Calculated properties

r2SCAN+rVV10 gives monoclinic barium yttrium silver telluride BaYAgTe3 in P2_1/m a bulk modulus K of 37 GPa. DFT-PBEsol predicts that Mg5In in Amm2 has a bulk modulus K of 40 GPa. DFT (r2SCAN) predicts that Sc5AgGa4 in P4/mmm has a bulk modulus K of 85 GPa. DFT (r2SCAN) predicts that tetragonal samarium nickel boride SmNiB4 in I4/mmm has a bulk modulus K of 194 GPa.